## Cu2MgSiSe4 [I-42m, #121]
DFT (r2SCAN) results
vibrational entropy at 50 K: 36.8 J/(mol K)
vibrational entropy at 100 K: 100.0 J/(mol K)
vibrational entropy at 200 K: 202.4 J/(mol K)
vibrational entropy at 298 K: 272.8 J/(mol K)
vibrational entropy at 600 K: 406.4 J/(mol K)
vibrational entropy at 1000 K: 507.2 J/(mol K)

## Ba4Y2Cu6O13 [Pmmm]
DFT (r2SCAN) results
vibrational entropy at 50 K: 52 J/(mol K)
vibrational entropy at 100 K: 185 J/(mol K)
vibrational entropy at 200 K: 440 J/(mol K)
vibrational entropy at 298 K: 638 J/(mol K)
vibrational entropy at 600 K: 1035 J/(mol K)
vibrational entropy at 1000 K: 1345 J/(mol K)

## ErCu3O2(SeO3)2Cl francisite
DFT (r2SCAN) results
vibrational entropy at 50 K: 39 J/(mol K)
vibrational entropy at 100 K: 114 J/(mol K)
vibrational entropy at 200 K: 249 J/(mol K)
vibrational entropy at 298 K: 356 J/(mol K)
vibrational entropy at 600 K: 582 J/(mol K)
vibrational entropy at 1000 K: 765 J/(mol K)

## Bi8Te3 [R-3m, #166]
r2SCAN+rVV10 results
vibrational entropy at 50 K: 143 J/(mol K)
vibrational entropy at 100 K: 294 J/(mol K)
vibrational entropy at 200 K: 473 J/(mol K)
vibrational entropy at 298 K: 581 J/(mol K)
vibrational entropy at 600 K: 771 J/(mol K)
vibrational entropy at 1000 K: 911 J/(mol K)

## CdSnGeAsP [P1, #1]
DFT (r2SCAN) results
vibrational entropy at 50 K: 31.5 J/(mol K)
vibrational entropy at 100 K: 75.0 J/(mol K)
vibrational entropy at 200 K: 142.0 J/(mol K)
vibrational entropy at 298 K: 187.5 J/(mol K)
vibrational entropy at 600 K: 271.5 J/(mol K)
vibrational entropy at 1000 K: 334.5 J/(mol K)

## Gd2OSe2 [Pnma, #62]
DFT (r2SCAN) results
vibrational entropy at 50 K: 21.5 J/(mol K)
vibrational entropy at 100 K: 64.0 J/(mol K)
vibrational entropy at 200 K: 129.0 J/(mol K)
vibrational entropy at 298 K: 173.0 J/(mol K)
vibrational entropy at 600 K: 256.5 J/(mol K)
vibrational entropy at 1000 K: 319.5 J/(mol K)

## LaPd2Si2 [I4/mmm, #139]
DFT (r2SCAN) results
vibrational entropy at 50 K: 19.0 J/(mol K)
vibrational entropy at 100 K: 59.5 J/(mol K)
vibrational entropy at 200 K: 124.5 J/(mol K)
vibrational entropy at 298 K: 169.0 J/(mol K)
vibrational entropy at 600 K: 253.0 J/(mol K)
vibrational entropy at 1000 K: 316.0 J/(mol K)

## Pb3Zn3WO6(PO4)2 [P321, #150]
DFT (r2SCAN) results
vibrational entropy at 50 K: 83 J/(mol K)
vibrational entropy at 100 K: 205 J/(mol K)
vibrational entropy at 200 K: 405 J/(mol K)
vibrational entropy at 298 K: 561 J/(mol K)
vibrational entropy at 600 K: 895 J/(mol K)
vibrational entropy at 1000 K: 1171 J/(mol K)